{"compound": "monoclinic NaTlHgCl₄", "space_group": "P2₁/m", "method": "r2SCAN+rVV10", "unit cell volume [Å³]": 388.1, "number of formula units Z": 2, "volume per atom [Å³]": 27.72}
{"compound": "SiO2", "space_group": "P6322", "method": "GGA-PBE", "unit cell volume (12 atoms) [Å³]": 195.4, "volume per atom [Å³]": 16.28}
{"compound": "tetragonal BeNi₃S₄", "space_group": "P4̄m2", "method": "r²SCAN", "unit cell volume (Z = 1) [Å³]": 122.9}
{"compound": "trigonal HfCuPS", "space_group": "P3m1", "method": "r²SCAN", "unit cell volume [Å³]": 71.52, "number of atoms in the cell": 4}
{"compound": "tetragonal MgPb₅", "space_group": "P4/mcc", "method": "r²SCAN", "conventional cell volume (12 atoms) [Å³]": 361.8}
{"compound": "Cr3Si-type Mo₃Al", "method": "optB88-vdW", "unit cell volume [Å³]": 122.6, "number of formula units Z": 2}
{"compound": "Sr3CaO4", "space_group": "Pm-3m", "method": "HSE", "unit cell volume [Å³]": 130.9, "number of formula units Z": 1}
{"compound": "tetragonal ErAu₂", "space_group": "I4/mmm", "method": "r²SCAN", "unit cell volume [Å³]": 121.3, "number of formula units Z": 2}
{"compound": "trigonal FeIr₂", "space_group": "P3̄m1", "method": "r²SCAN", "unit cell volume [Å³]": 40.89, "number of formula units Z": 1}
{"compound": "tetragonal B₄AsSb₃", "space_group": "I4̄2m", "method": "PET-OMAD-S (machine-learned potential)", "conventional cell volume (16 atoms) [Å³]": 266.8}
{"compound": "NaHg2AlS4", "space_group": "I-42m", "method": "r²SCAN", "unit cell volume (16 atoms) [Å³]": 388.1}
{"compound": "H-phase Ti₂AlC", "method": "SCAN", "unit cell volume [Å³]": 110.7, "number of formula units Z": 2}
{"compound": "orthorhombic Cr₂InGaO₈", "space_group": "Imm2", "method": "HSE", "cell volume [Å³]": 246.7, "number of formula units Z": 2, "volume per atom [Å³]": 10.28}
{"compound": "hexagonal BaAlSi", "space_group": "P6̄m2", "method": "r²SCAN", "unit-cell volume (Z = 1) [Å³]": 83.67}
{"compound": "trigonal Ga₃PAs₂", "space_group": "P3m1", "method": "CHGNet 0.3.0 (machine-learned potential)", "cell volume [Å³]": 135.5, "number of formula units Z": 1, "volume per atom [Å³]": 22.58}
{"compound": "CuAu-ordered AlInAs₂", "method": "GGA-PBEsol", "conventional cell volume (4 atoms) [Å³]": 101.6}
{"compound": "Ru2CoNiSi8", "space_group": "P4mm", "method": "PET-OMat-S (machine-learned potential)", "volume of the conventional unit cell (Z = 1) [Å³]": 169.6, "volume per atom [Å³]": 14.14}
{"compound": "tetragonal NaPu₄Br₁₀", "space_group": "I4/m", "method": "r2SCAN+rVV10", "unit cell volume [Å³]": 929.4, "number of formula units Z": 2}
{"compound": "orthorhombic Ni₇Ag", "space_group": "Fmm2", "method": "PET-OMat-S (machine-learned potential)", "unit cell volume [Å³]": 372.9, "number of formula units Z": 4}
{"compound": "triclinic Au₂Sb₃Xe₂F₁₉", "space_group": "P1̄", "method": "r2SCAN+rVV10", "unit-cell volume (Z = 1) [Å³]": 438.4, "volume per atom [Å³]": 16.86}
{"compound": "trigonal B₂NP", "space_group": "P3m1", "method": "GFN1-xTB (tight binding)", "unit cell volume [Å³]": 35.88, "number of atoms in the cell": 4}
{"compound": "CsSn4Bi3", "space_group": "P4/mmm", "method": "r²SCAN", "unit cell volume [Å³]": 297.8, "number of atoms in the cell": 8}
{"compound": "Yb2InSn2", "space_group": "Cmmm", "method": "r²SCAN", "volume of the unit cell (20 atoms) [Å³]": 515.4}
{"compound": "monoclinic SrLaHfIrO₆", "space_group": "Pc", "method": "r²SCAN", "unit cell volume [Å³]": 261.2, "number of formula units Z": 2}